Computed values

Calculations on HfNi5Si (P4/mmm) with DFT (r2SCAN) yield a spectral reflectance R(λ) at 450 nm of 54 %, a spectral reflectance R(λ) at 550 nm of 62 %, a spectral reflectance R(λ) at 633 nm of 62 % and a spectral reflectance R(λ) at 650 nm of 62 %.